Simulation summary

Formula	Space group	Case	Theory	Remark	Result
CrPt₈	I4/mmm	-	r²SCAN	-	shear modulus 73.3 GPa; Young's modulus 201 GPa; Poisson ratio 0.37; density 19.8 g/cm³; hydrostatic bulk modulus 258 GPa; universal anisotropy index 0.17
As₂B₃P₂Sb	P3m1	-	GFN1-xTB (tight binding)	-	volume 14.5 Å³ per atom
scheelite-type ZrGeO₄(001)/cubic SrN₂O₆(100) junction	-	-	r2SCAN+rVV10 with HSE06 band edges	-	valence offset (film less substrate) 0.39 eV; conduction offset (film less substrate) 0.43 eV
In₃ScY₁₂	P4/mmm	-	r²SCAN	-	calculated band gap 0.00 eV
AgBe₄O₇Sb	P6₃mc	-	r²SCAN	-	field gradient Vzz (Ag) 0.058 ×10²¹ V/m²; field gradient's asymmetry (Ag) 0.00; field gradient Vzz (Sb) -0.24 ×10²¹ V/m²; field gradient's asymmetry (Sb) 0.00; quadrupole coupling size (Sb) 3.15 MHz; highest NQR line (Sb) 0.945 MHz
KPZn	P6₃/mmc	-	r²SCAN	-	strongest infrared line 323 cm-1; strongest infrared line's intensity 734 km/mol; total infrared intensity 884 km/mol; highest polar longitudinal frequency 368 cm-1
Cmcm LaRh(010) on R-3 Ba2BiSbO6(11-20)	-	-	r2SCAN+rVV10 with HSE06 band edges	this method failed a lab check: a barrier's change between two metals on one substrate	hole barrier 1.87 eV
Y2MgMnO6	P21/c	-	r2SCAN+U	-	highest phonon frequency 695 cm-1; highest longitudinal phonon frequency at gamma 688 cm-1; mean phonon frequency 373 cm-1; Debye temperature of the mean phonon frequency 716 K; widest phonon gap 0 cm-1; zero point energy 69.4 meV/atom
In₂MgSSeTe₂	P1	-	r²SCAN	-	mean distance from S to its 3 nearest neighbours 2.499 Å
B₆CLi	Amm2	-	r²SCAN	-	hole mass (along c) 0.35 m_e; hole mass (along a) 0.48 m_e; hole mass (along b) 1.6 m_e
GeSi	-	migration of the vanadium interstitial, ordered zinc-blende, q = +2, unpaired electrons: 3	RPA+ on HSE06's orbitals	-	migration barrier (in all three dimensions) 1.46 eV
Bi₂Na₃NpTe₆	C2/m	-	r2SCAN+rVV10 shifted to the HSE06 gap	-	refractive index at long wavelengths 3.05; electronic permittivity 9.27; refractive index at 589 nm 3.53; birefringence at long wavelengths 0.223; birefringence at 589 nm 0.388; onset of direct absorption at 1 per μm 2.46 eV
MgNSc₂	P6₃/mmc	-	r²SCAN	-	density 2.99 g/cm³; energy above competing phases 48 meV/atom; cohesive energy 4.71 eV/atom; states at Fermi level 0.51 per eV per atom
Ag₃Cu₃P₂S₈	P1	holmium-for-silver substitution, crystallographic site 1a located at 0.48, 0.3, 0.49	r2SCAN with HSE06 band edges	4f levels left out	transition level above valence band (+2/+1) 1.15 eV; transition level below conduction band (+2/+1) 1.19 eV; transition level above valence band (+1/0) 1.21 eV; transition level below conduction band (+1/0) 1.12 eV; transition level above valence band (0/-2) 2.10 eV; transition level below conduction band (0/-2) 0.23 eV
NpO₆RbSr₂	P2₁/c	-	r2SCAN shifted to the HSE06 gap + SOC	-	refractive index at long wavelengths 1.89; electronic permittivity 3.58; refractive index at 589 nm 1.95; birefringence at long wavelengths 0.036; birefringence at 589 nm 0.038; Abbe number 20
tartaric acid (C₄H₆O₆)	P-1	-	r2SCAN+rVV10	-	shear modulus 16.5 GPa; Young's modulus 41.2 GPa; Poisson ratio 0.25; density 1.94 g/cm³; hydrostatic bulk modulus 21.0 GPa; universal anisotropy index 4.9